Calculated properties

Crystal & Symmetry & Functional & Permittivity at 633 nm (ε1) & Permittivity at 633 nm (ε2) \\
\hline
NbP$_2$ (niobium diphosphide) & C2/m, No. 12 & r2SCAN meta-GGA & 19 & 17 \\
intermetallic Ni$_4$ZnSn & C2/m, No. 12 & r2SCAN meta-GGA & -5.9 & 12 \\
Ni$_3$P (trinickel phosphide) & Cmcm, No. 63 & r2SCAN meta-GGA & -3.7 & 17 \\
Ti8FeRh3 & P4/mmm & r2SCAN meta-GGA & 4.2 & 34 \\
calcium platinum germanide CaPtGe$_3$ & I4mm, No. 107 & r2SCAN meta-GGA & -0.11 & 15 \\
K (elemental potassium) & Cmcm, No. 63 & r2SCAN meta-GGA & -3.4 & 0.28 \\
CrMnIrSi & F-43m & r2SCAN meta-GGA & 18 & 16 \\
L12 CrPt3 & Pm-3m & r2SCAN meta-GGA & -13 & 25 \\
Li2RhGe2 & R-3m & r2SCAN meta-GGA & -4.3 & 19 \\
Ti5NbPt2 & P-4m2 & r2SCAN meta-GGA & -9.3 & 29 \\
strontium palladium copper antimonide SrPd$_4$CuSb$_2$ & R$\bar{3}$m, No. 166 & r2SCAN meta-GGA & 0.87 & 15 \\
Tl2AgHg2Br8 & C2/m & r2SCAN+rVV10 & 5.3 & 1.1 \\
calcium palladium germanide Ca$_4$Pd$_3$Ge & Pmm2, No. 25 & r2SCAN meta-GGA & -1.7 & 12 \\
intermetallic Mg$_2$Rh$_3$Zn & Cmmm, No. 65 & r2SCAN meta-GGA & -4.2 & 10 \\
intermetallic Ba$_2$Pd$_3$ZnGa$_4$ & P$\bar{4}$m2, No. 115 & r2SCAN meta-GGA & -11 & 17 \\
Ba$_2$Au$_4$GeSi$_3$ & P$\bar{4}$m2, No. 115 & r2SCAN meta-GGA & -4.4 & 13 \\